crystal	space group	method	remark	result
Ti$_{2}$SnO$_{6}$ (titanium tin oxide)	C222	PBEsol+U	-	volume of the conventional unit cell 380.3 Å³; number of formula units Z 2
EuCrO$_{3}$ (europium chromium oxide)	Pnma	CHGNet 0.3.0 (machine-learned potential)	not the ground state	cell volume (Z = 4) 236.8 Å³
Ta$_{2}$HfVC$_{3}$ (tantalum hafnium vanadium carbide)	Cm	DFT-PBEsol	-	conventional cell volume 169.1 Å³; number of formula units Z 2; volume per atom 12.08 Å³
C$_{6}$H$_{4}$BClF$_{3}$NO$_{2}$	C2/c	r2SCAN+D3(BJ)-ATM	-	unit cell volume (144 atoms) 1699 Å³
intermetallic BaIrIn$_{6}$	P4/mmm	DFT-r2SCAN	-	volume of the unit cell 209.9 Å³; number of atoms in the cell 8
La2Ni2GeAs	P-6m2	DFT-r2SCAN	-	unit-cell volume 125.5 Å³; number of formula units Z 1; volume per atom 20.92 Å³
FeRuO$_{4}$ (iron ruthenium oxide)	Imm2	CHGNet 0.3.0 (machine-learned potential)	-	cell volume V (24 atoms) 259.2 Å³
SrCu$_{2}$O$_{4}$ (strontium copper oxide)	Fmmm	DFT-r2SCAN	-	unit cell volume (Z = 4) 389.5 Å³; volume per atom 13.91 Å³
Bi$_{2}$Se$_{3}$ (bismuth selenide)	Fddd	r2SCAN+rVV10	-	unit cell volume (80 atoms) 2458 Å³
intermetallic RbMgBi	P4/nmm	DFT-HSE06	-	cell volume V (Z = 2) 216.5 Å³
Sn2Ge3SiN8	R3m	DFT-PBEsol	-	conventional cell volume (hexagonal axes) 452.6 Å³; number of formula units Z 3; volume per atom 10.78 Å³
Cu5Al6	Immm	BEEF-vdW	-	cell volume V (22 atoms) 313.0 Å³
intermetallic TiBe	Imma	PET-OMat-S (machine-learned potential)	-	unit cell volume (Z = 4) 101.6 Å³; volume per atom 12.70 Å³
Cr4SiS8	F-43m	DFT-r2SCAN	-	unit cell volume (52 atoms) 939.1 Å³
PbCaHf$_{2}$O$_{6}$ (lead calcium hafnium oxide)	I-42m	DFT-PBE	-	unit cell volume 273.9 Å³; number of atoms in the cell 20
intermetallic LiPd$_{2}$Zn	Fm-3m	PET-OMAD-S (machine-learned potential)	-	unit cell volume 210.5 Å³; number of atoms in the cell 16